DFT results

At the r2SCAN level, Mg2La3Ca3As6 [R3] shows a conventional cell volume (hexagonal axes, Z = 3) of 1126 Å³ and a volume per atom of 26.82 Å³.
At the PBE level, YbCl2 [Pbca] shows a cell volume V (24 atoms) of 618.2 Å³ and a volume per atom of 25.76 Å³.
According to PBE, PtBaF4 [I4/mcm] has a unit-cell volume of 437.0 Å³, a number of formula units Z of 4 and a volume per atom of 18.21 Å³.
According to SevenNet-l3i5 (machine-learned potential), alpha-LiAlO2 [R-3m] has a cell volume (hexagonal axes, Z = 3) of 99.62 Å³.
According to WC, Cs2SCl6 [Fm-3m] has a unit cell volume (Z = 4) of 1058 Å³ and a volume per atom of 29.38 Å³.
According to HSEsol+SOC, CrMo3Hf2 [R-3m] has a cell volume (hexagonal axes) of 299.1 Å³, a number of atoms in the cell of 18 and a volume per atom of 16.62 Å³.
According to LDA, lead hafnate [P4mm] has a unit cell volume of 68.65 Å³ and a number of atoms in the cell of 5.
According to PBEsol, KScSe2 [R-3m] has a cell volume (hexagonal axes) of 303.2 Å³ and a number of formula units Z of 3.
At the r2SCAN level, Nb5S8 [P6_3/mmc] shows a cell volume V (Z = 2) of 489.8 Å³.
At the r2SCAN level, HfCaN2 [P4/nmm] shows a unit cell volume (8 atoms) of 125.6 Å³ and a volume per atom of 15.70 Å³.
At the r2SCAN level, Sm2Th3O9 [I-4m2] shows a conventional cell volume of 433.7 Å³ and a number of formula units Z of 2.
According to PET-OMat-S (machine-learned potential), PdPt2CoGe4 [Pm] has a cell volume V of 127.3 Å³, a number of formula units Z of 1 and a volume per atom of 15.91 Å³.
According to PET-OMat-S (machine-learned potential), SrHSBr [P63mc] has a cell volume of 242.7 Å³ and a number of atoms in the cell of 8.
According to r2SCAN, CZTS [Ama2] has a conventional cell volume (32 atoms) of 639.5 Å³ and a volume per atom of 19.98 Å³.
According to LDA, Pb2ZrTiO6 [Pmm2] has a volume of the conventional unit cell (10 atoms) of 131.7 Å³ and a volume per atom of 13.17 Å³.
According to WC, TiTaCN [P4/mmm] has a unit-cell volume of 41.21 Å³, a number of atoms in the cell of 4 and a volume per atom of 10.30 Å³.
According to r2SCAN, La5CS4 [I4/m] has a unit cell volume of 496.6 Å³ and a number of atoms in the cell of 20.
According to r2SCAN+rVV10, CdIn2Se4 [I-42m] has a cell volume of 397.2 Å³ and a number of formula units Z of 2.
At the r2SCAN level, TiHfZr2Ge4Si4 [C2] shows a volume of the unit cell of 398.3 Å³, a number of formula units Z of 2 and a volume per atom of 16.60 Å³.
According to r2SCAN, TiW4C5 [R-3m] has a volume of the conventional unit cell (hexagonal axes, 60 atoms) of 621.6 Å³.
At the PBE level, C15 Zn2Hf [Fd-3m] shows a unit cell volume (24 atoms) of 396.9 Å³ and a volume per atom of 16.54 Å³.
According to PBE, Pt3Ta2Hf3 [P6_3/mcm] has a unit-cell volume (Z = 2) of 301.1 Å³ and a volume per atom of 18.82 Å³.
According to HSE12s, La3NiO [Pm-3m] has a volume of the conventional unit cell (Z = 1) of 122.0 Å³.
According to r2SCAN, Si3Ge [Fm-3m] has a cell volume V of 248.8 Å³ and a number of atoms in the cell of 16.
According to PBE+D3(BJ), HfWS4 [Pmma] has a volume of the unit cell of 230.2 Å³ and a number of atoms in the cell of 12.
At the r2SCAN+rVV10 level, aluminum arsenate [Cmmm] shows a volume of the conventional unit cell of 106.7 Å³, a number of formula units Z of 2 and a volume per atom of 8.892 Å³.
At the PBE+D3 level, BAlAsSb [R3m] shows a unit-cell volume (hexagonal axes, 12 atoms) of 251.7 Å³.
According to r2SCAN, Co8Fe4Ti3 [Pm-3m] has a volume of the unit cell (Z = 1) of 189.0 Å³.
At the LDA level, Pb2SeO4F2 [C2/c] shows a conventional cell volume of 515.0 Å³ and a number of atoms in the cell of 36.
At the r2SCAN level, Co7La3C2 [R-3m] shows a cell volume V (hexagonal axes) of 487.4 Å³, a number of atoms in the cell of 36 and a volume per atom of 13.54 Å³.
At the PW91 level, Cd4ZnS5 [Cm] shows a unit-cell volume (20 atoms) of 501.1 Å³.
At the r2SCAN+rVV10 level, hafnium ditelluride [P6_3mc] shows a unit-cell volume (6 atoms) of 188.7 Å³.